Calculated properties

r²SCAN gives NbW2Al (P4/mmm) (P4/mmm order with 33% unlike pairs) a cell volume per atom of 16.2 A^3/atom.
r²SCAN predicts that Zr3In2OF12 (R-3m) has an energy above the hull (EAH) of 0.0 meV/atom, a cohesive energy of 5.51 eV per atom and a ρ_calc of 4.82 g cm⁻³.